Compound, Space group, Theory, Remark, Result, expt.
HgCd3Se4, "P-43m, #215", "AMSET without the carriers' screening of phonons (r2SCAN's bands fitted to HSE06's, with spin-orbit coupling)", -, "fraction of electron scattering due to polar phonons in the pure crystal at 600 K 97 %; ratio of the maximum n-type power factor along the best axis to the worst-axis power factor at the same carrier concentration (AMSET, 600 K) 1.0; maximum n-type power factor along the best axis at 600 K (AMSET) 3.2 μW/(cm K²); n-type electrical conductivity from AMSET at a carrier density of 10¹⁹ cm⁻³ and T = 600 K 229 S/cm; AMSET-calculated mobility at 600 K for an electron concentration of 10¹⁹ cm⁻³ 143 cm2/V·s", -
Cs2KInCl6, "R-3, #148", vdW-DF3-opt1, doubtful, directionally averaged hole effective mass (harmonic mean) 2.762 mₑ, -
rutile manganese(II) fluoride, "P4_2/mnm, #136", DFT (PBE), -, lattice parameter a 4.937 Å; unit-cell parameter c 3.321 Å, "a = 4.87, c = 3.31 Å (tetragonal)"
FePt3O8, "P6_3mc, #186", DFT (r2SCAN), -, local magnetic moment on Fe 3.70 μB; local magnetic moment on Pt -0.07 μB, -